| crystal | symmetry | case | functional | maximum first-shell bond length around lead [Å] | ⟨ε_⊥⟩ [%] |
|---|---|---|---|---|---|
| SrCaSnPbTe4 | P2/m | under uniaxial strain of +2% in the [010] direction | HSE06 | 3.302 | -0.576 |